[r²SCAN] Ga4 O7 Sn1 (Pmn21): main Raman peak position = 130 cm^-1, area percentage of the strongest Raman peak = 21, scattering efficiency per unit path length and solid angle of the strongest Raman peak = 92 ×10⁻⁹ per cm per sr, total Raman scattering efficiency S = 440 ×10⁻⁹ per cm per sr, ⟨ε_∞⟩ = 3.54
[r2SCAN+rVV10 and r2SCAN] P-phase copper(I) tetrathiomolybdate: main Raman peak position = 443 cm^-1, area percentage of the strongest Raman peak = 48, scattering efficiency per unit path length and solid angle of the strongest Raman peak = 3100 ×10⁻⁹ per cm per sr, total Raman scattering efficiency S = 6600 ×10⁻⁹ per cm per sr, ⟨ε_∞⟩ = 6.38